{"formula": "Ti5IrZn2", "sg": "I4/mmm", "xc": "r²SCAN", "ħω_p [eV]": 1.80, "vF,rms [×10⁵ m/s]": 1.75, "product of resistivity and mean free path [×10⁻¹⁶ Ω m²]": 29.3, "minimum plasma frequency [eV]": 1.53, "max. plasma freq. [eV]": 1.91, "ρ0λ along the best axis [×10⁻¹⁶ Ω m²]": 26.6}
{"formula": "NbSi", "sg": "Cmcm", "xc": "r²SCAN", "ħω_p [eV]": 5.49, "vF,rms [×10⁵ m/s]": 5.85, "product of resistivity and mean free path [×10⁻¹⁶ Ω m²]": 10.1, "minimum plasma frequency [eV]": 4.69, "max. plasma freq. [eV]": 6.71, "ρ0λ along the best axis [×10⁻¹⁶ Ω m²]": 6.45}
{"formula": "Th₄Si₃S", "sg": "I4/mmm", "xc": "r²SCAN", "ħω_p [eV]": 3.34, "vF,rms [×10⁵ m/s]": 5.36, "product of resistivity and mean free path [×10⁻¹⁶ Ω m²]": 24.2, "minimum plasma frequency [eV]": 2.93, "max. plasma freq. [eV]": 3.53, "ρ0λ along the best axis [×10⁻¹⁶ Ω m²]": 21.7}
{"formula": "L12 Pd₃Sn", "xc": "r²SCAN", "ħω_p [eV]": 2.21, "vF,rms [×10⁵ m/s]": 3.81, "product of resistivity and mean free path [×10⁻¹⁶ Ω m²]": 45.9}
{"formula": "La3In2Al4", "sg": "C2/m", "xc": "r²SCAN", "ħω_p [eV]": 3.35, "vF,rms [×10⁵ m/s]": 4.81, "product of resistivity and mean free path [×10⁻¹⁶ Ω m²]": 22.3, "minimum plasma frequency [eV]": 2.74, "max. plasma freq. [eV]": 3.61, "ρ0λ along the best axis [×10⁻¹⁶ Ω m²]": 18.8}
{"formula": "V₂AuN", "sg": "R3̄m", "xc": "r²SCAN", "ħω_p [eV]": 3.57, "vF,rms [×10⁵ m/s]": 3.82, "product of resistivity and mean free path [×10⁻¹⁶ Ω m²]": 15.2, "minimum plasma frequency [eV]": 2.79, "max. plasma freq. [eV]": 3.91, "ρ0λ along the best axis [×10⁻¹⁶ Ω m²]": 12.1}
{"formula": "Sc₄P₃S", "sg": "Pm3̄m", "xc": "r²SCAN", "ħω_p [eV]": 3.97, "vF,rms [×10⁵ m/s]": 7.30, "product of resistivity and mean free path [×10⁻¹⁶ Ω m²]": 22.9}
{"formula": "La4MgRu2", "sg": "P1", "xc": "r²SCAN", "ħω_p [eV]": 1.34, "vF,rms [×10⁵ m/s]": 1.73, "product of resistivity and mean free path [×10⁻¹⁶ Ω m²]": 51.4, "minimum plasma frequency [eV]": 1.22, "max. plasma freq. [eV]": 1.48, "ρ0λ along the best axis [×10⁻¹⁶ Ω m²]": 43.6}
{"formula": "MnAg₃Au₄", "sg": "I4/mmm", "xc": "r²SCAN", "ħω_p [eV]": 7.48, "vF,rms [×10⁵ m/s]": 11.5, "product of resistivity and mean free path [×10⁻¹⁶ Ω m²]": 10.7, "minimum plasma frequency [eV]": 6.75, "max. plasma freq. [eV]": 7.82, "ρ0λ along the best axis [×10⁻¹⁶ Ω m²]": 9.76}
{"formula": "Hf₂MnCo₂", "sg": "Immm", "xc": "r²SCAN", "ħω_p [eV]": 3.09, "vF,rms [×10⁵ m/s]": 2.92, "product of resistivity and mean free path [×10⁻¹⁶ Ω m²]": 16.0, "minimum plasma frequency [eV]": 2.51, "max. plasma freq. [eV]": 3.77, "ρ0λ along the best axis [×10⁻¹⁶ Ω m²]": 10.8}
{"formula": "La₂Rh₃IrSi₄", "sg": "P4̄m2", "xc": "r²SCAN", "ħω_p [eV]": 4.02, "vF,rms [×10⁵ m/s]": 4.05, "product of resistivity and mean free path [×10⁻¹⁶ Ω m²]": 13.7, "minimum plasma frequency [eV]": 2.15, "max. plasma freq. [eV]": 4.68, "ρ0λ along the best axis [×10⁻¹⁶ Ω m²]": 10.5}
{"formula": "Y₃Mg₂RuIr₂Zn", "sg": "Amm2", "xc": "r²SCAN", "ħω_p [eV]": 2.87, "vF,rms [×10⁵ m/s]": 4.69, "product of resistivity and mean free path [×10⁻¹⁶ Ω m²]": 31.1, "minimum plasma frequency [eV]": 2.68, "max. plasma freq. [eV]": 3.23, "ρ0λ along the best axis [×10⁻¹⁶ Ω m²]": 26.8}
{"formula": "Sc₃Si₅", "sg": "Fdd2", "xc": "r²SCAN", "ħω_p [eV]": 3.19, "vF,rms [×10⁵ m/s]": 4.39, "product of resistivity and mean free path [×10⁻¹⁶ Ω m²]": 23.1, "minimum plasma frequency [eV]": 2.55, "max. plasma freq. [eV]": 3.77, "ρ0λ along the best axis [×10⁻¹⁶ Ω m²]": 18.1}
{"formula": "Ho₂Pd₂Pb", "sg": "P4/mbm", "xc": "r²SCAN", "ħω_p [eV]": 4.38, "vF,rms [×10⁵ m/s]": 5.75, "product of resistivity and mean free path [×10⁻¹⁶ Ω m²]": 16.1, "minimum plasma frequency [eV]": 3.74, "max. plasma freq. [eV]": 5.44, "ρ0λ along the best axis [×10⁻¹⁶ Ω m²]": 12.2}
{"formula": "Ti₄IrC₂", "sg": "Cmcm", "xc": "r²SCAN", "ħω_p [eV]": 2.44, "vF,rms [×10⁵ m/s]": 2.95, "product of resistivity and mean free path [×10⁻¹⁶ Ω m²]": 26.9, "minimum plasma frequency [eV]": 1.76, "max. plasma freq. [eV]": 3.28, "ρ0λ along the best axis [×10⁻¹⁶ Ω m²]": 16.9}
{"formula": "MnNi14Cu", "sg": "P4/mmm", "xc": "r²SCAN", "ħω_p [eV]": 5.69, "vF,rms [×10⁵ m/s]": 3.62, "product of resistivity and mean free path [×10⁻¹⁶ Ω m²]": 8.57, "minimum plasma frequency [eV]": 5.57, "max. plasma freq. [eV]": 5.75, "ρ0λ along the best axis [×10⁻¹⁶ Ω m²]": 8.25}